Formula  Symmetry  System  Theory  Remark  Result
AlGaO3  Pna2_1, orthorhombic  Cr_Ga defect, Wyckoff position 4a (0.18, 0.15, 0)  r2SCAN with HSE06 band edges  -  zero-phonon line energy E_ZPL for capture of an electron by the defect with charge +1 2.69 eV; Franck–Condon relaxation energy on electron trapping by the +1 charge state 1.51 eV; average phonon energy ⟨ħω⟩ for electron trapping at a defect of charge +1 81 meV; lower bound on the electron–phonon coupling strength (Huang–Rhys S) for electron capture at defect charge +1 18.7; classical energy barrier to non-radiative electron capture by the defect in charge state +1 0.23 eV; PL peak position for radiative electron capture by the +1 charge state 1.18 eV
AgBS2  I-42d  -  r2SCAN  -  ε∞ 7.04; ε0 − ε∞ 2.34; optical refractive index 2.65; birefringence δ 0.121; optical reflectivity at photon energies below Eg 0.205; αe 10.3 Å³ per formula unit
ScLi2BS4  I-4, tetragonal  -  r2SCAN  -  min. optical phonon freq. at Γ (imag. as negative) 114.9 cm^-1
GaMnTlSe3  P2_1/m, monoclinic  -  r2SCAN+rVV10  -  electric field gradient Vzz at Ga -7.73 ×10²¹ V/m²; ηQ(Ga) 0.43; modulus of the gallium nuclear quadrupole coupling e²Qq/h 32.0 MHz; highest nuclear quadrupole resonance frequency of gallium 16.5 MHz
(10-1)-oriented Mo2NCl7 surface  P-1, triclinic  terminated by half a layer of N, with 2 Cl, 2 Cl, MoCl2, Mo, 2 Cl, Mo, MoCl2, 2 Cl, 2 Cl, 2 N, 2 Cl, 2 Cl, MoCl2 and Mo beneath, from the bulk band edges  r2SCAN+U+rVV10  -  surface EA 6.3 eV
InAuO2  R-3m, rhombohedral  n-type conduction  r2SCAN with spin–orbit coupling  The undoped crystal's own electrons and holes change the coefficient by 10 μV/K or more up to 10¹⁸ per cm³ at 300 K, up to 10¹⁹ at 600 K and up to 10²⁰ at 900 K, and the second set's often at heavier doping and lower temperature too. Those values, of which some even have their sign reversed, hang on the gap, and on giving electrons and holes the same relaxation time. r2SCAN usually makes a gap too narrow. HSE06 gives these bands a gap of 0.95 eV  Seebeck coefficient at 600 K and a carrier concentration of 1e+18 cm⁻³ 12 μV K⁻¹; Seebeck coefficient at 600 K and a carrier concentration of 1e+19 cm⁻³ -63 μV K⁻¹; Seebeck coefficient at 600 K and a carrier concentration of 1e+20 cm⁻³ -111 μV K⁻¹
PuNp2Na3Se6  C2/m, monoclinic  -  r2SCAN+rVV10  -  magnitude of the spin contribution to the neptunium magnetic moment in the presence of SOC 3.56 μ_B; magnitude of the spin contribution to the plutonium magnetic moment in the presence of SOC 4.72 μ_B; total spin mag. moment incl. SO coupling 12.61 μB per formula unit
TmPb2SbO6  R-3, rhombohedral  p-type carriers  r2SCAN with spin–orbit coupling  -  maximum S²σ/τ at 300 K 18 ×10¹⁰ W/(m K² s); maximum S²σ/τ at 600 K 40 ×10¹⁰ W/(m K² s); maximum S²σ/τ at 900 K 53 ×10¹⁰ W/(m K² s)
C8H20I4N2O2Pb  C2/c, monoclinic  -  HSE06  -  calculated minimum direct energy gap 2.49 eV; calculated Eg (with SOC) 1.52 eV; calculated smallest direct gap including spin–orbit coupling (SOC) 1.52 eV
ordered CdS0.75Se0.25  P-4m2, tetragonal  neutral v_Cd defect (next to 2 S and 2 Se), 32-atom supercell, referenced to the pure elements  HSE06  doubtful: it includes the strain energy of another functional's geometry  defect formation enthalpy ΔHf 4.7 eV
Sc2Rh2Ga  Immm  -  r2SCAN  -  Sc 3d contribution to N(EF) in states per eV per Sc atom 0.55; Rh 4d contribution to N(EF) in states per eV per Rh atom 0.31; Ga 4s contribution to N(EF) in states per eV per Ga atom 0.040; Ga 4p contribution to N(EF) in states per eV per Ga atom 0.51
Al4BNP4  R3m, rhombohedral  -  PET-OMAD-S (machine-learned potential)  -  second-order elastic constant C44 44.80 GPa; ν_VRH 0.286; empirical-model Hv 7.729 GPa; longitudinal acoustic velocity (polycrystalline average) 8.111 km/s; speed of sound (shear waves, polycrystal) 4.440 km/s; Debye temperature from elastic constants 580.0 K